First-principles data

With r2SCAN, we obtain for Nb1 W3 (#221) an electronic DOS in a window of about ±0.2 eV centered on the Fermi energy of 1.397 states/eV per atom, an average electron speed at the Fermi level of 3.514 10⁵ m/s, an isotropically averaged Drude plasma energy of 7.440 eV and an orientationally averaged ρλ figure of merit of 4.940 10⁻¹⁶ Ω m².

With r2SCAN, we obtain for hexagonal close-packed zinc metal an electronic DOS in a window of about ±0.2 eV centered on the Fermi energy of 0.173 states/eV per atom and an average electron speed at the Fermi level of 15.14 10⁵ m/s.

Calculations on vanadium diphosphide (#191) with PBEsol yield an electronic DOS in a window of about ±0.2 eV centered on the Fermi energy of 0.837 states/eV per atom and an average electron speed at the Fermi level of 4.963 10⁵ m/s.

Calculations on sodium zinc antimonide (#129) (2 GPa) with PBEsol yield an electronic DOS in a window of about ±0.2 eV centered on the Fermi energy of 0.092 states/eV per atom, an isotropically averaged Drude plasma energy of 1.726 eV, an intraband plasma frequency ωp (E ∥ ab) of 2.082 eV, an unscreened plasma frequency along c of 0.520 eV, an orientationally averaged ρλ figure of merit of 90.38 10⁻¹⁶ Ω m² and a ρλ figure of merit for basal-plane transport of 64.47 10⁻¹⁶ Ω m².